DFT results

SrVO3Cl (#62), evaluated at temperature T = 300 K | r²SCAN | lattice thermal conductivity within one 100 nm grain (a) 1.2 W/(m K) | lattice thermal conductivity within one 100 nm grain (b) 4.1 W/(m K) | lattice thermal conductivity within one 100 nm grain (c) 1.3 W/(m K)
YVOSe2 (C2/m), at 600 K | r²SCAN | lattice thermal conductivity within one 100 nm grain (a) 1.4 W/(m K) | lattice thermal conductivity within one 100 nm grain (b) 1.9 W/(m K) | lattice thermal conductivity within one 100 nm grain (c) 1.1 W/(m K)